- NaBiW2O8 (C2/m): r2SCAN volume 13.4 Å³ per atom
- VTi2Na3Se6 (C2/m, no. 12): r2SCAN electron density of states mass 1.8 m_e, effective density of conduction states at 300 K 6.1e+19 per cm³, distance to the next conduction band of its spin 0.21 eV, distance to the conduction bottom of the other spin 0.20 eV, hole mass 2.1 m_e, hole density of states mass 1.1 m_e
- IrRu3 (Pmm2, no. 25), 193Ir nuclear gamma resonance (NGR) spectrum: r2SCAN isomer shift against Ir metal (Ir) 0.95 mm/s
- FeCr2V3 (P4/mmm, no. 123): r2SCAN magnetic moment 0.18 μB per atom